DFT results

When Pb7MoS24 (#6) is calculated with r2SCAN+rVV10, the unit cell volume is 797.4 Å³ and the number of formula units Z is 1.
We ran PBEsol+D3(BJ) on Al5InAs6 (#162) and found that its unit cell volume is 219.3 Å³, its number of formula units Z is 1 and its volume per atom is 18.27 Å³.
When Mn2Fe3Ge (#141) is calculated with r2SCAN, the unit cell volume (24 atoms) is 296.6 Å³.
We ran PET-OMAD-S (machine-learned potential) on CaLaN4 (#5) and found that its unit cell volume is 166.7 Å³ and its number of atoms in the cell is 12.
When Rb2CaMgAs2 (#115) is calculated with PET-OMat-S+D3(BJ) (machine-learned potential), the unit cell volume (Z = 1) is 184.4 Å³.
When LaMg3P3 (#62) is calculated with r2SCAN+rVV10, the unit cell volume is 618.2 Å³, the number of atoms in the cell is 28 and the volume per atom is 22.08 Å³.
We ran r2SCAN on Ce2Nd2O7 (#227) and found that its unit cell volume (88 atoms) is 1359 Å³ and its volume per atom is 15.44 Å³.
When Ti3VC2P2 (#164) is calculated with PET-MAD-S 1.6 (machine-learned potential), the unit cell volume is 194.0 Å³ and the number of atoms in the cell is 16.
We ran PBEsol on RuIr2Si2 (#164) and found that its unit cell volume (Z = 1) is 69.40 Å³.
We ran PBE on CaPt (#221) and found that its unit cell volume (Z = 1) is 42.64 Å³.
We ran SevenNet-l3i5 (machine-learned potential) on Ru2P (Pnma) and found that its unit cell volume is 161.9 Å³, its number of formula units Z is 4 and its volume per atom is 13.49 Å³.
When In3AlP4 (#38) is calculated with PET-MAD-S 1.6 (machine-learned potential), the unit cell volume is 389.4 Å³ and the number of atoms in the cell is 16.
When K2PtH2 (#139) is calculated with r2SCAN, the unit cell volume is 203.9 Å³ and the number of atoms in the cell is 10.
We ran r2SCAN on NbMo3 (R-3m) and found that its unit cell volume (hexagonal axes, Z = 3) is 194.0 Å³.
When Cu3AsSe2S2 (#35) is calculated with LDA, the unit cell volume is 305.4 Å³ and the number of formula units Z is 2.
When HfAuAg4 (#216) is calculated with PET-MAD-S 1.6 (machine-learned potential), the unit cell volume is 430.9 Å³ and the number of atoms in the cell is 24.
We ran r2SCAN on gallium orthophosphate (GaPO4) (#20) and found that its unit cell volume is 335.0 Å³, its number of formula units Z is 4 and its volume per atom is 13.96 Å³.
We ran PBE on zirconium oxide (ZrO2) (#74) and found that its unit cell volume (Z = 8) is 576.0 Å³ and its volume per atom is 24.00 Å³.
We ran r2SCAN+rVV10 on Mg2SnSb2 (P-3m1) and found that its unit cell volume (5 atoms) is 140.4 Å³ and its volume per atom is 28.09 Å³.
When Be2ZnCdTe4 (#7) is calculated with PBEsol, the unit cell volume is 416.4 Å³ and the number of formula units Z is 2.
When Ba2Hf2P3Cl3 (#187) is calculated with PBEsol, the unit cell volume (Z = 1) is 238.6 Å³ and the volume per atom is 23.86 Å³.
When HgBe3O4 (#31) is calculated with r2SCAN+rVV10, the unit cell volume (32 atoms) is 306.6 Å³.
When Hf2AlC (#166) is calculated with AM05, the unit cell volume (hexagonal axes) is 194.4 Å³, the number of atoms in the cell is 12 and the volume per atom is 16.20 Å³.
When CdCl2-type nickel diiodide (#166) is calculated with r2SCAN+rVV10, the unit cell volume (hexagonal axes, Z = 3) is 263.2 Å³.